Calculated properties

DFT (r2SCAN) run on GdZn3As3 (P63/mmc) finished: ab-plane hole mass = 0.36 m_e, hole effective mass along c = 0.87 m_e
r²SCAN with HSE06 band edges run on triclinic CaMgP2O7 (P-1), point defect V_O, crystallographic site 2i, (x, y, z) = (0.37, 0.1, 0.66) (remark: further charges may be stable) finished: E_ZPL (electron capture, initial charge +2) = 4.23 eV, Franck-Condon shift d_FC for capture of an electron by a center of charge +2 = 3.88 eV, average phonon energy for electron capture in charge state +2 = 12 meV, S (Huang–Rhys, lower bound) for e⁻ capture at q = +2 = 324.7, classical barrier for electron capture by multiphonon emission at a center of charge +2 = 0.01 eV
DFT (r2SCAN) run on Sc2TiAuN (P4/mmm) finished: intensity reflection coefficient at 450 nm = 48 %, intensity reflection coefficient at 550 nm = 52 %, intensity reflection coefficient at 633 nm = 48 %, intensity reflection coefficient at 650 nm = 47 %
r²SCAN+rVV10 run on brownmillerite-type Ca2Al2O5, (110)-oriented surface finished: E_surf = 1.72 J m⁻²
DFT (r2SCAN) run on tetragonal SrAu2O4 (I41/a), evaluated at temperature T = 300 K finished: single-grain lattice thermal conductivity κ_l (a axis, 100 nm grain) = 7.4 W m-1 K-1, κ_L along b in a single 100 nm grain = 7.4 W m-1 K-1, lattice thermal conductivity κ_L of an individual 100 nm crystallite along the c axis = 8.9 W m-1 K-1
hybrid DFT (HSE06) run on amorphous Al28.57Mg14.29O57.14 (at.%), point defect N_i, arithmetic mean over sites (remark: this method missed its lab check; a learned potential made the glass; often inside a band) finished: vertical CTL (0 → -1) vs. VBM = 5.13 eV, vertical charge transition level below the CBM, charge 0 to -1 = 0.04 eV, vertical CTL (-2 → -3) vs. VBM = 5.43 eV, vertical charge transition level below the CBM, charge -2 to -3 = -0.25 eV
DFT (r2SCAN) run on orthorhombic CdGeAsP (I212121) finished: compression modulus = 67 GPa
DFT (r2SCAN) run on monoclinic Hf2W2C3 (C2/m) finished: interband ε_2 at 3 eV = 16, interband ε_2 at 5 eV = 10
DFT (LDA) run on monoclinic Ca3YNi8 (Cm) finished: mean density of states in a window of roughly ±0.4 eV centred on E_F = 0.836 states/eV per atom
DFT (r2SCAN) run on orthorhombic HgSiS (Pmn21) finished: lowest optical phonon frequency at Γ (imaginary shown as negative) = 23.89 cm⁻¹
r²SCAN+rVV10 run on rhombohedral Al2O3(0001) with a cubic InSb(111)A overlayer finished: work of separation = 0.901 J m⁻², shortest interfacial contact distance = 2.39 Å
r²SCAN+rVV10 run on monoclinic La6Au2ON (P21/c) finished: mean atomic volume = 25.2 Å^3/atom
DFT (r2SCAN) run on monoclinic CoGe (C2/m), evaluated at temperature T = 600 K (remark: metallic, and in good metals electrons carry most of the heat; by r2SCAN, their part is 49 W/(m K) at 300 K; the lattice part leaves out scattering by electrons, so may be too high) finished: lattice thermal conductivity = 2.4 W m-1 K-1, κ_lat without phonon-isotope scattering = 2.4 W m-1 K-1, phonon thermal conductivity κ_ph in grains of size 100 nm = 2.1 W m-1 K-1, lattice thermal diffusivity (D_lat) = 0.78 mm²/s, C_V = 3.13 MJ/(m³ K), heat-capacity-weighted anharmonic linewidth-to-frequency ratio in percent = 4.6
PBEsol+DMFT run on Zr3Nb3Ir2 (Pmm2) finished: largest lasting magnetic moment of any d shell in the paramagnetic regime = 0.106 μ_B, largest instantaneous d-shell moment m_inst = 1.742 μ_B, m*/m_band = 1.049
DFT (r2SCAN) run on monoclinic CuGaGe13Si17 (Pm) finished: enthalpy of formation = 0.07 eV atom⁻¹
MACE-MPA-0 (machine-learned potential) run on rhombohedral In2Al5Sb4As3 (R3m) finished: Voigt–Reuss–Hill shear modulus = 23.73 GPa, polycrystalline Young's modulus (Hill) = 61.88 GPa, elastic stiffness coefficient c11 = 89.88 GPa, elastic stiffness coefficient c12 = 36.17 GPa, elastic stiffness coefficient c13 = 31.50 GPa, elastic stiffness coefficient c33 = 95.95 GPa